Simulation summary

Q: What does r2SCAN give for CoCuPt₈ [Cmmm]?
A: The unit-cell volume is 292.0 Å³, the number of formula units Z is 2 and the volume per atom is 14.60 Å³.

Q: What does PET-OMat-S (machine-learned potential) give for Zr₃Zn₄In₂ [C2/m]?
A: The unit cell volume (18 atoms) is 343.0 Å³ and the volume per atom is 19.05 Å³.

Task: estimate the r2SCAN result for MnAu2 [I4/mmm].
Answer: unit cell volume 100.4 Å³ and number of formula units Z 2

Task: estimate the PBEsol result for ordered In₀.₂₅Ga₀.₇₅P [P3m1].
Answer: unit cell volume (8 atoms) 170.7 Å³

Q: What does r2SCAN give for PaIr3Be [Pm-3m]?
A: The volume of the unit cell (5 atoms) is 77.25 Å³.

Q: What does r2SCAN give for TcAl4 [Cm]?
A: The volume of the conventional unit cell is 453.9 Å³, the number of atoms in the cell is 30 and the volume per atom is 15.13 Å³.

Q: What does PBE give for Li₄CSe₆O [P31m]?
A: The cell volume V (Z = 1) is 224.1 Å³.

Task: estimate the rVV10 result for Rh₃P₃I₅Br [P31m].
Answer: unit cell volume (12 atoms) 312.2 Å³ and volume per atom 26.02 Å³

Q: What does PET-MAD-S 1.6 (machine-learned potential) give for Hf₃Ru₃As₂P [P6̄]?
A: The unit-cell volume (9 atoms) is 141.1 Å³ and the volume per atom is 15.67 Å³.

Task: estimate the revTPSS result for rock-salt lead(II) selenide.
Answer: conventional cell volume 233.0 Å³ and number of formula units Z 4

Q: What does r2SCAN give for Heusler MnRh2Ge [Fm-3m]?
A: The volume of the unit cell is 220.0 Å³ and the number of atoms in the cell is 16.

Q: What does r2SCAN+rVV10 give for BiSCl [P21/m]?
A: The conventional cell volume (6 atoms) is 157.4 Å³.